{"formula": "LiSb3O8", "sg": "P21/c", "xc": "r2SCAN, under hydrostatic pressure", "bulk modulus under hydrostatic pressure [GPa]": 151}